- monoclinic Au2F4O2Ru [C2/m]: PBEsol unit-cell volume (18 atoms) 280.9 Å³
- tetragonal YbPO4 (ytterbium(III) phosphate) [I4_1/amd]: HSEsol unit-cell volume 273.1 Å³, number of formula units Z 4
- rhombohedral F6FrU [R-3]: r2SCAN+U unit-cell volume (hexagonal axes) 486.0 Å³, number of atoms in the cell 24
- orthorhombic I3In2Na [Immm]: r²SCAN unit-cell volume (Z = 2) 477.2 Å³
- hexagonal vanadium disilicide: MACE-MPA-0 (machine-learned potential) unit-cell volume 113.6 Å³, number of formula units Z 3
- trigonal Ag2CaLaPb2 [P-3m1]: HSE06 unit-cell volume 161.1 Å³, number of atoms in the cell 6
- ErMn3CoC [P6/mmm]: PBE unit-cell volume 153.1 Å³, number of atoms in the cell 12
- hexagonal FeO4RbSi [P6_3]: r2SCAN+U unit-cell volume 225.3 Å³, number of atoms in the cell 14, volume per atom 16.09 Å³
- rhombohedral ordered InP0.5As0.5 [R3m]: GFN1-xTB (tight binding) unit-cell volume (hexagonal axes) 326.9 Å³, number of atoms in the cell 12
- monoclinic BiLiO8W2 [C2]: PBEsol unit-cell volume (Z = 2) 306.0 Å³
- RbPtO6I [P312]: r²SCAN unit-cell volume (9 atoms) 149.4 Å³
- hexagonal CrFLiO3 [P6_3mc]: r2SCAN+rVV10 unit-cell volume (Z = 2) 136.7 Å³, volume per atom 11.39 Å³
- orthorhombic HgMg5O6 [Cmmm]: MACE-MPA-0 (machine-learned potential) unit-cell volume 257.0 Å³, number of atoms in the cell 24
- tetragonal FH5Rb2Sn [I4mm]: optPBE-vdW unit-cell volume 323.4 Å³, number of formula units Z 2
- cubic gallium(III) antimonide: PBE+D3 unit-cell volume (Z = 4) 230.2 Å³
- triclinic NiPdPt2S8 [P-1]: HSE06+D3(BJ) unit-cell volume 194.0 Å³, number of atoms in the cell 12
- MgNi2As2 [Fmmm]: PET-OMat-S (machine-learned potential) unit-cell volume (Z = 4) 315.9 Å³, volume per atom 15.79 Å³
- PdH [Fm-3m]: PBEsol unit-cell volume 67.52 Å³, number of formula units Z 4
- monoclinic SiC (carborundum) [Cm]: PBE unit-cell volume 222.6 Å³, number of atoms in the cell 20
- Ni8Si2P [Immm]: r²SCAN unit-cell volume 236.7 Å³, number of formula units Z 2, volume per atom 10.76 Å³
- orthorhombic B2FePd [Imma]: PET-OMat-S (machine-learned potential) unit-cell volume (16 atoms) 147.7 Å³
- trigonal C9GdHf16N36P [P3]: r²SCAN unit-cell volume (63 atoms) 776.2 Å³, volume per atom 12.32 Å³
- orthorhombic AsCaMgPSr [Cmc2_1]: HSE06 unit-cell volume (20 atoms) 520.1 Å³, volume per atom 26.01 Å³
- CuAu-ordered AgInSe2 [P-4m2]: PET-OMat-S (machine-learned potential) unit-cell volume 115.7 Å³, number of formula units Z 1